Computed values

compound	symmetry	system	method	result
ordered Hg0.5Zn0.5Se0.5S0.5	R3m, #160	at 300 K	r2SCAN+rVV10	median free path (heat carriers) 11 nm; median speed (heat carriers) 1.7 km/s; median lifetime (heat carriers) 5.2 ps
Zn4P6N12Se(100) surface	I-43m, #217	4 N termination above 2 Zn, from the bulk band edges	HSE06	surface electron affinity 1.77 eV
Ba2CuUO6	I4/m, #87	-	Meep, on r2SCAN+U with the gap of HSE06	wire-grid extinction ratio at 193 nm 21.9 dB; wire-grid transmittance at 193 nm 34 %
Cs4PoS	P4/mmm, #123	-	r2SCAN+rVV10	theoretical least direct gap with spin-orbit coupling 1.37 eV
Ca5LaZn6	Cmmm, #65	-	r2SCAN	interband ε2 (3 eV) 5.9; interband ε2 (5 eV) 3.9
ScMnGa5	P4/mmm, #123	-	r2SCAN	field gradient Vzz (Sc) -1.55 ×10²¹ V/m²; field gradient's asymmetry (Sc) 0.00; quadrupole coupling size (Sc) 8.22 MHz; highest NQR line (Sc) 1.76 MHz; field gradient Vzz (Mn) 0.58 ×10²¹ V/m²; field gradient's asymmetry (Mn) 0.00
Ca3BiTe	Cmce, #64	-	r2SCAN+rVV10	distance to the next valence band 0.60 eV
Ti5FeIr4	P4/mmm	-	r2SCAN	formation energy -0.80 eV/atom
La5AsS5	C2/m, #12	-	r2SCAN+rVV10	bulk modulus 67 GPa
ordered Mg0.25Hg0.25Cd0.5Se	I-42m, #121	-	r2SCAN and r2SCAN+rVV10	highest polar longitudinal frequency 302 cm-1
Cs2KPa3S8	Cm, #8	-	r2SCAN+rVV10	net spin moment (with spin-orbit coupling) 1.74 μB per formula unit
La4BiTe2Se	P2/m, #10	-	r2SCAN+rVV10	formation energy -1.81 eV/atom
CsRbK2OBr2	I4mm	-	r2SCAN+rVV10	mean Bader charge (Cs) 0.78 e; mean Bader charge (Rb) 0.81 e; mean Bader charge (K) 0.80 e; mean Bader charge (O) -1.50 e; mean Bader charge (Br) -0.84 e
Lu2FeO4	I4/mmm, #139	-	PBEsol	volume 11.3 Å³/atom
CoInTeO6	P312, #149	electrons in the conduction band	HSE06 + SOC	Seebeck coefficient at 900 K (doping 1e+18 per cm³) -498 μV/K; Seebeck coefficient at 900 K (doping 1e+19 per cm³) -302 μV/K; Seebeck coefficient at 900 K (doping 1e+20 per cm³) -132 μV/K
Ti2Rh5Ga	Pbam, #55	-	r2SCAN	resistivity times mean free path along worst axis 27.3 ×10⁻¹⁶ Ω m²
Ca2ZrMoO6	P21/c	-	r2SCAN+U	elastic constant (C46) -0.1 GPa
BaO	P63/mmc, #194	electrons in the conduction band	HSE06 + SOC	Seebeck coefficient at 900 K (doping 1e+18 per cm³) -578 μV/K; Seebeck coefficient at 900 K (doping 1e+19 per cm³) -383 μV/K; Seebeck coefficient at 900 K (doping 1e+20 per cm³) -213 μV/K; Seebeck coefficient at 900 K (doping 1e+21 per cm³) -98 μV/K
PbCdSnTe3	P3m1, #156	-	HSE06	bulk modulus 43 GPa
AgS3Br	P-1, #2	-	r2SCAN+rVV10	energy above hull 56 meV/atom; cohesive energy 2.89 eV/atom; density 3.69 g/cm³
Fr2SeCl6	Fm-3m	-	r2SCAN+rVV10	mean Bader basin volume (Fr) 39.3 Å³; mean Bader basin volume (Se) 13.5 Å³; mean Bader basin volume (Cl) 30.7 Å³
Y5AuSe4	I4/m	-	r2SCAN	bulk modulus 75 GPa
LaCoZn2	Cmcm, #63	-	r2SCAN	bulk modulus 74 GPa
ErYAl	Pnma	-	r2SCAN	mean energy of a set of vacancies 1.54 eV